{"compound": "rhombohedral Y8GeSi3Se4", "space_group": "No. 166", "method": "r2SCAN", "reflectance (450 nm) [%]": 32, "reflectance (550 nm) [%]": 34, "reflectance (633 nm) [%]": 38, "reflectance (650 nm) [%]": 38}
{"compound": "Ge5As2Te8", "space_group": "P-3m1", "method": "HSE06+SOC", "undoped Seebeck coefficient with scattering by density of states (300 K) [μV/K]": 267, "undoped Seebeck coefficient with scattering by density of states (600 K) [μV/K]": 154, "undoped Seebeck coefficient with scattering by density of states (900 K) [μV/K]": 102}